First-principles data

Q: What does r²SCAN give for TlGeTaO5 (space group Pna21) (temperature: 300)?
A: The four-phonon (4ph) share of scattering among the phonons responsible for heat transport at 300 K from the Peierls–Boltzmann equation in r2SCAN is 13.5 % and the mean free path above which phonons carry half of the heat at 300 K (Boltzmann transport, r²SCAN) is 1.2 nm.